Calculated properties

Formula	Space group	Method	Result
AlB2N2P	I-4m2	PBEsol on HSE06 bands + spin-orbit coupling	hole mobility at 300 K (in the basal plane) 226.1 cm²/(V s); hole mobility at 300 K (along c) 84.60 cm²/(V s); hole mobility at 300 K (in the strained plane, on average) 226.1 cm²/(V s); hole mobility at 300 K (normal to the strained plane) 84.60 cm²/(V s)
AgAlS2	P3m1, No. 156	PBEsol on HSE06 bands + spin-orbit coupling	hole mobility at 300 K (in the basal plane) 13.46 cm²/(V s); hole mobility at 300 K (along c) 10.16 cm²/(V s); hole mobility at 300 K (along the stress) 10.16 cm²/(V s); hole mobility at 300 K (across the stress, on average) 13.46 cm²/(V s)
CdZnSe2	P-4m2, No. 115	PBEsol on HSE06 bands + spin-orbit coupling	hole mobility at 300 K (in the basal plane) 77.15 cm²/(V s); hole mobility at 300 K (along c) 53.54 cm²/(V s); hole mobility at 300 K (along the stress) 53.54 cm²/(V s); hole mobility at 300 K (across the stress, on average) 77.15 cm²/(V s)
InGaN2	R-3m, No. 166	PBEsol on HSE06 bands + spin-orbit coupling	hole mobility at 300 K (in the basal plane) 58.53 cm²/(V s); hole mobility at 300 K (along c) 111.2 cm²/(V s); hole mobility at 300 K (in the strained plane, on average) 58.53 cm²/(V s); hole mobility at 300 K (normal to the strained plane) 111.2 cm²/(V s)